{"compound": "InAlSb2", "space_group": "P-4m2, tetragonal", "system": "+1.6% biaxial strain in the (001) plane, other dimensions held", "method": "r²SCAN", "minimum optical phonon frequency ω_min at the Γ point (imaginary modes negative) [cm-1]": 41.58}
{"compound": "double perovskite Sr2AlTaO6", "space_group": "Fm-3m", "system": "+1.2% uniaxial strain along [001]", "method": "PET-OMat-S (machine-learned potential)", "minimum optical phonon frequency ω_min at the Γ point (imaginary modes negative) [cm-1]": -32.14}